We ran r²SCAN with HSE06 band edges on a Zn interstitial in Sr2ZnO3 in Pnma (in the growth limit that most favours this defect) (remark: further charges may be stable) and found that its charge-state +2 formation energy (EF at the VB maximum) is -1.77 eV, its charge-state +1 formation energy (EF at the VB maximum) is 1.54 eV and its charge-state 0 formation energy (EF at the VB maximum) is 5.17 eV.
We ran r²SCAN with HSE06 band edges on substitutional N on the O site in K4Er3ScO8 in R-3m (18h position, fractional coordinates 0.16, 0.84, 0.56, optimal growth conditions for forming this defect) (remark: further charges may be stable) and found that its charge-state +3 formation energy (EF at the VB maximum) is -1.16 eV, its charge-state +1 formation energy (EF at the VB maximum) is 0.81 eV, its charge-state 0 formation energy (EF at the VB maximum) is 2.23 eV and its charge-state -1 formation energy (EF at the VB maximum) is 4.59 eV.
We ran r²SCAN with HSE06 band edges on Mg on In's site in InGa2N3 in Cmc21 (in equilibrium with the phases into which the crystal would decompose) and found that its charge-state 0 formation energy (EF at the VB maximum) is 1.76 eV and its charge-state -1 formation energy (EF at the VB maximum) is 1.85 eV.
We ran r²SCAN+rVV10 with HSE06 band edges on Si vacancy in Ac3Si2S8I in C2/c (in the growth that favours it most) (remark: further charges may be stable) and found that its charge-state -2 formation energy (EF at the VB maximum) is 6.35 eV, its charge-state -3 formation energy (EF at the VB maximum) is 9.26 eV and its charge-state -4 formation energy (EF at the VB maximum) is 11.50 eV.
We ran r²SCAN+rVV10 with HSE06 band edges on substitutional Nb on the W site in ordered W0.5Mo0.5S2 in Amm2 (in the growth limit that most favours this defect) and found that its charge-state 0 formation energy (EF at the VB maximum) is 0.21 eV and its charge-state -1 formation energy (EF at the VB maximum) is 0.31 eV.
We ran r²SCAN with HSE06 band edges on substitutional In on the Sn site in Al4SnO7 in Pmn2_1 (in the growth limit that most favours this defect) and found that its charge-state +1 formation energy (EF at the VB maximum) is 0.12 eV, its charge-state 0 formation energy (EF at the VB maximum) is 1.14 eV and its charge-state -1 formation energy (EF at the VB maximum) is 3.51 eV.
We ran r²SCAN with HSE06 band edges on Al on Zn's site in Cu2ZnSiSe4 in Pmn21 (in the growth that favours it most) and found that its charge-state +1 formation energy (EF at the VB maximum) is 0.04 eV, its charge-state 0 formation energy (EF at the VB maximum) is 1.69 eV and its charge-state -1 formation energy (EF at the VB maximum) is 3.79 eV.
When F on S's site in RbCu2VS4 in Ama2 (site 4b at 0.25 0.3 0.51, in the growth that favours it most) is calculated with r²SCAN with HSE06 band edges (remark: further charges may be stable), the charge-state +1 formation energy (EF at the VB maximum) is 0.08 eV and the charge-state 0 formation energy (EF at the VB maximum) is 1.05 eV.
When a Te interstitial in CdZn2Te3 in Cc (in the growth limit that most favours this defect) is calculated with r²SCAN+rVV10 with HSE06 band edges, the charge-state +2 formation energy (EF at the VB maximum) is 2.26 eV, the charge-state +1 formation energy (EF at the VB maximum) is 2.07 eV, the charge-state 0 formation energy (EF at the VB maximum) is 2.43 eV and the charge-state -2 formation energy (EF at the VB maximum) is 6.40 eV.
We ran r²SCAN with HSE06 band edges on interstitial Li in P4ON6 in Pnnm (in equilibrium with the phases into which the crystal would decompose) (remark: further charges may be stable) and found that its charge-state +1 formation energy (EF at the VB maximum) is -1.49 eV.
When Sn on Bi's site in Bi2WO6 in Pca21 (site 4a at 0.02 0.08 0, in the growth that favours it most) is calculated with r²SCAN with HSE06 band edges, the charge-state +1 formation energy (EF at the VB maximum) is -1.08 eV, the charge-state 0 formation energy (EF at the VB maximum) is 1.43 eV and the charge-state -1 formation energy (EF at the VB maximum) is 3.65 eV.
When Sb on the Sc site in ScSbSe3 in R3m (in the growth limit that most favours this defect) is calculated with r²SCAN+rVV10 with HSE06 band edges (remark: further charges may be stable; Its formation energy is below zero at every Fermi level, so either the crystal takes up this defect in bulk, or a competing phase that would limit it isn't listed), the charge-state 0 formation energy (EF at the VB maximum) is -0.18 eV.
When substitutional Mg on the Nd site in LiTlNd2Mo4O16 in C2/c (in the growth limit that most favours this defect) is calculated with r²SCAN with HSE06 band edges (remark: further charges may be stable), the charge-state 0 formation energy (EF at the VB maximum) is 1.77 eV and the charge-state -1 formation energy (EF at the VB maximum) is 2.79 eV.
When a Ga vacancy in YGG (YGG) (Wyckoff 24d, x = 0.38, y = 0, z = 0.25, optimal growth conditions for forming this defect) is calculated with r²SCAN with HSE06 band edges, the charge-state +3 formation energy (EF at the VB maximum) is 0.31 eV, the charge-state +2 formation energy (EF at the VB maximum) is 1.45 eV, the charge-state +1 formation energy (EF at the VB maximum) is 2.95 eV, the charge-state -2 formation energy (EF at the VB maximum) is 9.34 eV and the charge-state -3 formation energy (EF at the VB maximum) is 12.04 eV.
When a Lu interstitial in LuY3O6 in C2 (in the growth limit that most favours this defect) is calculated with r²SCAN with HSE06 band edges (remark: further charges may be stable), the charge-state +3 formation energy (EF at the VB maximum) is -8.32 eV, the charge-state +2 formation energy (EF at the VB maximum) is -4.35 eV, the charge-state +1 formation energy (EF at the VB maximum) is 0.14 eV and the charge-state 0 formation energy (EF at the VB maximum) is 4.54 eV.
We ran r²SCAN+rVV10 with HSE06 band edges on Y on Cd's site in wurtzite CdTe in P63mc (in the growth that favours it most) and found that its charge-state +1 formation energy (EF at the VB maximum) is 0.01 eV, its charge-state 0 formation energy (EF at the VB maximum) is 1.61 eV and its charge-state -1 formation energy (EF at the VB maximum) is 3.80 eV.
When interstitial H in Mg3CdTe4 in P-43m (in the growth that favours it most) is calculated with r²SCAN+rVV10 with HSE06 band edges, the charge-state -1 formation energy (EF at the VB maximum) is 3.41 eV.
We ran r²SCAN with HSE06 band edges on substitutional B on the O site in Dy2O3 (dysprosium(III) oxide) in Ia-3 (in the growth limit that most favours this defect) (remark: further charges may be stable) and found that its charge-state +3 formation energy (EF at the VB maximum) is -7.79 eV, its charge-state +2 formation energy (EF at the VB maximum) is -4.33 eV, its charge-state +1 formation energy (EF at the VB maximum) is -0.04 eV, its charge-state 0 formation energy (EF at the VB maximum) is 3.81 eV, its charge-state -1 formation energy (EF at the VB maximum) is 8.18 eV and its charge-state -2 formation energy (EF at the VB maximum) is 13.38 eV.
We ran r²SCAN with HSE06 band edges on an O interstitial in pretulite (scandium(III) phosphate) (in the growth limit that most favours this defect) (remark: further charges may be stable) and found that its charge-state +2 formation energy (EF at the VB maximum) is 2.74 eV, its charge-state +1 formation energy (EF at the VB maximum) is 2.92 eV, its charge-state 0 formation energy (EF at the VB maximum) is 4.05 eV, its charge-state -1 formation energy (EF at the VB maximum) is 7.58 eV and its charge-state -2 formation energy (EF at the VB maximum) is 11.02 eV.
When substitutional Al on the Zn site in CdZn2S3 in Cc (Wyck. 4a, frac. coords. 0.0 0.42 0.0, most defect-favoring growth limit) is calculated with r²SCAN with HSE06 band edges, the charge-state +1 formation energy (EF at the VB maximum) is -1.87 eV and the charge-state 0 formation energy (EF at the VB maximum) is 0.92 eV.
We ran r²SCAN with HSE06 band edges on substitutional N on the Te site in ordered CuAlTe0.5S1.5 in C2 (in the growth limit that most favours this defect) (remark: further charges may be stable) and found that its charge-state 0 formation energy (EF at the VB maximum) is 2.65 eV and its charge-state -1 formation energy (EF at the VB maximum) is 3.18 eV.
We ran r²SCAN+rVV10 with HSE06 band edges on an As vacancy in InGa2As3 in Cc (Wyck. 4a, frac. coords. 0.36 0.41 0.11, most defect-favoring growth limit) and found that its charge-state +3 formation energy (EF at the VB maximum) is 2.32 eV, its charge-state +1 formation energy (EF at the VB maximum) is 1.59 eV, its charge-state 0 formation energy (EF at the VB maximum) is 2.10 eV, its charge-state -1 formation energy (EF at the VB maximum) is 2.69 eV, its charge-state -2 formation energy (EF at the VB maximum) is 3.99 eV and its charge-state -3 formation energy (EF at the VB maximum) is 5.33 eV.
We ran r²SCAN with HSE06 band edges on N on S's site in Cu2CdSiTe2S2 in Fmm2 (in the growth that favours it most) and found that its charge-state 0 formation energy (EF at the VB maximum) is 3.26 eV and its charge-state -1 formation energy (EF at the VB maximum) is 3.31 eV.
We ran r²SCAN with HSE06 band edges on interstitial Ga in monoclinic Ga2S3 in Cc (in the growth that favours it most) (remark: further charges may be stable) and found that its charge-state -3 formation energy (EF at the VB maximum) is 11.40 eV.